r2SCAN+rVV10 gives Cu3Sn (100) [Pmmn] on top of SiO2 (100) [I-42d] a shortest distance across of 2.02 Å.

DFT (r2SCAN) predicts that Al2Zn3 (No. 166) has a net magnetic moment of 0.00 μB/atom.

r2SCAN+rVV10 gives Cs2Sc2ZrS6 (C2/m) an energy above hull of 0.0 meV/atom, a cohesive energy of 5.14 eV/atom and a density of 3.55 g/cm³.

r2SCAN+rVV10 gives ZrSeS (P63mc) a distance to the next valence band of 0.00 eV.

r2SCAN+U gives GaMoO4 (No. 109) an elastic constant (C11) of 409 GPa, an elastic constant (C12) of 81.6 GPa, an elastic constant (C13) of 161 GPa, an elastic constant (C33) of 362 GPa, an elastic constant (C44) of 118 GPa and an elastic constant (C66) of 58.7 GPa.

DFT (PBEsol) gives ScAlN2 (Pmmn) (-1.5% uniaxial strain along [100]) a volume of 9.7 Å³/atom.

DFT (r2SCAN) gives CoIr (No. 187) a colour CIELAB (L*) of 87, a colour CIELAB (a*) of -1, a colour CIELAB (b*) of 0.00 and a colour CIELAB (C*) of 1.

hybrid DFT (HSE06) predicts that a neutral Tl interstitial in GdTlS2 (R-3m) (28-atom cell) has a calculated widest gap near the Fermi level of 1.456 eV, a calculated gap between filled and empty levels of 0.000 eV, a net spin moment of the cell of 48 μB and a largest spin moment on one atom of 6.861 μB.

DFT (r2SCAN) gives Cu4Pt3 (No. 146) a resistivity times mean free path along worst axis of 12.5 ×10⁻¹⁶ Ω m².

SevenNet-0 (machine-learned potential) gives GaMnSi (No. 139) a volume of 13.6 Å³/atom.

r2SCAN shifted to the HSE06 gap predicts that Cd3Na2O10Si3 (No. 15) has a refractive index at long wavelengths of 1.69, an electronic permittivity of 2.87, a refractive index at 589 nm of 1.71, a birefringence at long wavelengths of 0.027, a birefringence at 589 nm of 0.030 and a Abbe number of 48.

DFT (r2SCAN) gives In5La3O12 (No. 230) a bulk modulus of 131 GPa.